| formula | symmetry | functional | result |
|---|---|---|---|
| tetragonal intermetallic MoVAl6 | P4/mmm, #123 | DFT (PBEsol) | conventional cell volume (Z = 1) 116.9 Å³ |
| Ga2B2N3Sb | Amm2 | PET-OMAD-S (machine-learned potential) | conventional cell volume (16 atoms) 351.7 Å³; volume per atom 21.98 Å³ |
| NiAs-type IrSn | - | r2SCAN meta-GGA | conventional cell volume (Z = 2) 77.64 Å³; volume per atom 19.41 Å³ |
| Mg4In4Ga | Cm | DFT (PBEsol) | conventional cell volume 401.2 Å³; number of formula units Z 2 |
| orthorhombic PdPtS2 (palladium platinum sulfide) | Pmm2, #25 | PET-OMat-S (machine-learned potential) | conventional cell volume 153.3 Å³; number of formula units Z 2 |
| Nb4Co3Ni | Amm2 | PET-OMat-S (machine-learned potential) | conventional cell volume 230.2 Å³; number of atoms in the cell 16; volume per atom 14.39 Å³ |
| rhombohedral PbTh(BO3)2 | R-3, #148 | r2SCAN meta-GGA | conventional cell volume (hexagonal axes) 422.4 Å³; number of atoms in the cell 30 |
| Li2H4TeO6 | C2/c | r2SCAN+rVV10 | conventional cell volume 428.0 Å³; number of atoms in the cell 52; volume per atom 8.230 Å³ |